DFT results

Compound & Space group & Case & Theory & Result \\
\hline
BaSi2-type barium digermanide & - & - & r2SCAN meta-GGA & ω_LO,max 288 cm^-1 \\
Ti4MnIn3 & P4/mmm & - & r2SCAN meta-GGA & cell volume per atom 17.6 Å^3/atom \\
CsCl-type LuCd & Pm-3m & (111) surface, ending in half a plane of Cd over Lu & r2SCAN meta-GGA & vacuum work function 3.46 eV \\
PdBiS & P213 & I substituting for S, 1 in 8 & TM & DOS within ~0.4 eV of E_F 0.358 states/eV per atom \\